Calculated properties

Mn2RuSn (I-4m2, tetragonal); r2SCAN meta-GGA; electron occupation of the 3d subshell per manganese atom: 5.6; barycentre of the filled part of the Mn 3d band referenced to the Fermi energy: -3.37 eV; electron occupation of the 4d subshell per ruthenium atom: 7.6; barycentre of the filled part of the Ru 4d band referenced to the Fermi energy: -2.38 eV; electron occupation of the 5s subshell per tin atom: 1.4; barycentre of the filled part of the Sn 5s band referenced to the Fermi energy: -8.77 eV
Sc2Mg2Pd3 (R-3m, rhombohedral); r2SCAN meta-GGA; electron occupation of the 3d subshell per scandium atom: 1.8; barycentre of the filled part of the Sc 3d band referenced to the Fermi energy: -2.27 eV; electron occupation of the 4d subshell per palladium atom: 9.4; barycentre of the filled part of the Pd 4d band referenced to the Fermi energy: -3.56 eV
Zr2RhIrBi2 (Pm, monoclinic); r2SCAN meta-GGA; electron occupation of the 4d subshell per zirconium atom: 3.0; occupied Zr 4d band center relative to the valence band maximum: -2.09 eV; electron occupation of the 4d subshell per rhodium atom: 8.4; occupied Rh 4d band center relative to the valence band maximum: -2.56 eV; electron occupation of the 5d subshell per iridium atom: 8.1; occupied Ir 5d band center relative to the valence band maximum: -2.71 eV
TlPaBr6 (C2/m); r2SCAN+rVV10; electron occupation of the 6s subshell per thallium atom: 2.0; occupied Tl 6s band center relative to the valence band maximum: -3.22 eV; electron occupation of the 6p subshell per thallium atom: 0.7; electron occupation of the 6d subshell per protactinium atom: 2.6; electron occupation of the 5f subshell per protactinium atom: 1.6; occupied Pa 5f band center relative to the valence band maximum: -1.00 eV
Ba3PtAs4 (Immm); r2SCAN+rVV10; electron occupation of the 4p subshell per arsenic atom: 4.2; barycentre of the filled part of the As 4p band referenced to the Fermi energy: -2.86 eV
Na6MgF8 (Fm-3m, cubic); r2SCAN meta-GGA; electron occupation of the 2p subshell per fluorine atom: 5.8; occupied F 2p band center relative to the valence band maximum: -0.67 eV
LaZn10Al2 (Fmmm, orthorhombic); r2SCAN meta-GGA; electron occupation of the 5d subshell per lanthanum atom: 3.3; barycentre of the filled part of the La 5d band referenced to the Fermi energy: -2.43 eV; electron occupation of the 4f subshell per lanthanum atom: 0.2; barycentre of the filled part of the La 4f band referenced to the Fermi energy: -1.71 eV; electron occupation of the 3d subshell per zinc atom: 10; barycentre of the filled part of the Zn 3d band referenced to the Fermi energy: -7.88 eV
BiSn4Te7 (P-3m1); r2SCAN+rVV10; electron occupation of the 6s subshell per bismuth atom: 2.0; barycentre of the filled part of the Bi 6s band referenced to the Fermi energy: -10.95 eV; electron occupation of the 6p subshell per bismuth atom: 2.7; electron occupation of the 5s subshell per tin atom: 1.7; barycentre of the filled part of the Sn 5s band referenced to the Fermi energy: -6.65 eV; electron occupation of the 5p subshell per tin atom: 2.2
LaNi2Ga2 (I4/mmm); r2SCAN meta-GGA; electron occupation of the 5d subshell per lanthanum atom: 2.1; barycentre of the filled part of the La 5d band referenced to the Fermi energy: -2.53 eV; electron occupation of the 4f subshell per lanthanum atom: 0.2; barycentre of the filled part of the La 4f band referenced to the Fermi energy: -1.75 eV; electron occupation of the 3d subshell per nickel atom: 8.9; barycentre of the filled part of the Ni 3d band referenced to the Fermi energy: -1.90 eV
La5PdZn4 (P4/mmm); r2SCAN meta-GGA; electron occupation of the 3d subshell per zinc atom: 9.9; barycentre of the filled part of the Zn 3d band referenced to the Fermi energy: -7.17 eV
SrY2Ag2 (P4/mbm, tetragonal); r2SCAN meta-GGA; electron occupation of the 4d subshell per yttrium atom: 2.1; barycentre of the filled part of the Y 4d band referenced to the Fermi energy: -1.47 eV; electron occupation of the 4d subshell per silver atom: 9.8; barycentre of the filled part of the Ag 4d band referenced to the Fermi energy: -5.24 eV
InCrSe2 (R3m, rhombohedral); r2SCAN meta-GGA; electron occupation of the 5s subshell per indium atom: 1.7; barycentre of the filled part of the In 5s band referenced to the Fermi energy: -4.01 eV; electron occupation of the 5p subshell per indium atom: 1.1; electron occupation of the 3d subshell per chromium atom: 4.7; barycentre of the filled part of the Cr 3d band referenced to the Fermi energy: -2.63 eV; electron occupation of the 4p subshell per selenium atom: 4.6
La3ZnSi2 (Pnma, orthorhombic); r2SCAN meta-GGA; electron occupation of the 3p subshell per silicon atom: 3.2; barycentre of the filled part of the Si 3p band referenced to the Fermi energy: -1.86 eV
ScNiRuSi2 (I-4m2, tetragonal); r2SCAN meta-GGA; electron occupation of the 3d subshell per scandium atom: 1.8; barycentre of the filled part of the Sc 3d band referenced to the Fermi energy: -2.26 eV; electron occupation of the 3d subshell per nickel atom: 8.8; barycentre of the filled part of the Ni 3d band referenced to the Fermi energy: -2.58 eV; electron occupation of the 4d subshell per ruthenium atom: 7.6; barycentre of the filled part of the Ru 4d band referenced to the Fermi energy: -3.02 eV
NH4BC4N4 (I41/a); r2SCAN+rVV10; electron occupation of the 2p subshell per nitrogen atom: 3.7; occupied N 2p band center relative to the valence band maximum: -1.76 eV
Ba7SbS5 (Cmcm, orthorhombic); r2SCAN+rVV10; electron occupation of the 3p subshell per sulfur atom: 5.5; barycentre of the filled part of the S 3p band referenced to the Fermi energy: -3.50 eV